Cs₈Sb₂Se (Immm) by r²SCAN with spin–orbit coupling → E_g (r2SCAN+SOC) 0.80 eV